compound  symmetry  system  theory  result
AgCd15O8Te8  C2, monoclinic  -  r2SCAN  bulk elastic modulus 64 GPa
Tl2PaBr4Cl2  C2/m  -  r²SCAN+rVV10  ΔE_hull 8 meV/atom; E_coh 3.78 eV/atom; crystal density 5.81 g/cm^3; SOC-corrected formation energy -1.500 eV/atom
Si4C3Ge  Pmn2_1, orthorhombic  phosphorus-on-carbon substitution (site 1 of 3), 1-in-12 replacement  r2SCAN  near-Fermi-level density of states (DOS, window half-width ≈ 0.4 eV) 0.131 states/eV per atom
barium yttrium silver telluride (BaYAgTe3)  Cmcm, orthorhombic  -  r²SCAN+rVV10  conduction-band effective mass 0.59 mₑ
niobium oxide tribromide (NbOBr3)  P-42_1m, tetragonal  -  r²SCAN+rVV10 shifted to the HSE06 gap  n_∞ 2.27; clamped-ion dielectric permittivity ε(∞) 5.16; index of refraction at 589 nm 2.45; long-wavelength Δn 0.199; birefringence at 589 nm 0.287; Abbe number 8.0
ordered Zr0.75Ti0.25O2  I-42m, tetragonal  -  r2SCAN  formation energy from the elements -3.62 eV/atom
Sr2Cu2ZnO2Se2  I4/mmm, tetragonal  hole carriers  HSE06 with spin–orbit coupling  peak relaxation-time-normalized power factor at 300 K with S at least 100 μV K⁻¹ in absolute value 7.8 ×10¹⁰ W/(m K² s)
Ag2ZnSiTe4  I-4, tetragonal  -  r²SCAN+rVV10, for its lowest face  γ_s 0.41 J/m^2